DFT results

Crystal & Space group & Theory & Result \\
\hline
Ba8RhP3Cl4 & R-3m & r²SCAN+rVV10 shifted to the HSE06 gap & calculated energy difference ΔE (absorption onset minus band gap) 0.16 eV; direct-transition absorption onset at α = 10 × 10⁴ cm⁻¹ 2.11 eV; absorption coefficient at 589 nm from direct transitions 9.4 per μm; η$_{max}$ of an ideal 0.5 μm thick solar cell (direct transitions only) 20.6 % \\
KAgFeBr$_5$ & C2/c, no. 15 & r²SCAN+U+rVV10 shifted to the HSE06 gap & calculated energy difference ΔE (absorption onset minus band gap) 0.01 eV; direct-transition absorption onset at α = 10 × 10⁴ cm⁻¹ 1.77 eV; absorption coefficient at 589 nm from direct transitions 7.6 per μm; η$_{max}$ of an ideal 0.5 μm thick solar cell (direct transitions only) 28.4 % \\
KMg$_4$Bi$_3$ & P4/mmm, no. 123 & r²SCAN+rVV10 shifted to the HSE06 gap & calculated energy difference ΔE (absorption onset minus band gap) 0.41 eV; direct-transition absorption onset at α = 10 × 10⁴ cm⁻¹ 2.08 eV; absorption coefficient at 589 nm from direct transitions 11 per μm; η$_{max}$ of an ideal 0.5 μm thick solar cell (direct transitions only) 20.2 % \\
Li$_2$NiMn$_2$TiO$_8$ & C2/m, no. 12 & r²SCAN+U shifted to the HSE06 gap & calculated energy difference ΔE (absorption onset minus band gap) 0.63 eV; direct-transition absorption onset at α = 10 × 10⁴ cm⁻¹ 3.68 eV; absorption coefficient at 589 nm from direct transitions 0.00 per μm; η$_{max}$ of an ideal 0.5 μm thick solar cell (direct transitions only) 3.5 % \\
Sr$_2$AcPaP$_4$ & P2/m, no. 10 & r²SCAN+rVV10 shifted to the HSE06 gap & calculated energy difference ΔE (absorption onset minus band gap) 0.33 eV; direct-transition absorption onset at α = 10 × 10⁴ cm⁻¹ 1.55 eV; absorption coefficient at 589 nm from direct transitions 32 per μm; η$_{max}$ of an ideal 0.5 μm thick solar cell (direct transitions only) 19.2 % \\
SnBSe$_3$ & P1, no. 1 & r²SCAN+rVV10 shifted to the HSE06 gap & calculated energy difference ΔE (absorption onset minus band gap) 0.41 eV; direct-transition absorption onset at α = 10 × 10⁴ cm⁻¹ 1.83 eV; η$_{max}$ of an ideal 0.5 μm thick solar cell (direct transitions only) 20.3 % \\
Cs$_3$NaIrO$_6$ & R-3c, no. 167 & r²SCAN shifted to the HSE06 gap & calculated energy difference ΔE (absorption onset minus band gap) 0.06 eV; direct-transition absorption onset at α = 10 × 10⁴ cm⁻¹ 1.68 eV; absorption coefficient at 589 nm from direct transitions 1.2 per μm; η$_{max}$ of an ideal 0.5 μm thick solar cell (direct transitions only) 25.9 % \\
ScNbIr₂Bi₂ & Pmn2₁ & r²SCAN shifted to the HSE06 gap & calculated energy difference ΔE (absorption onset minus band gap) 0.22 eV; direct-transition absorption onset at α = 10 × 10⁴ cm⁻¹ 1.81 eV; absorption coefficient at 589 nm from direct transitions 27 per μm; η$_{max}$ of an ideal 0.5 μm thick solar cell (direct transitions only) 23.5 % \\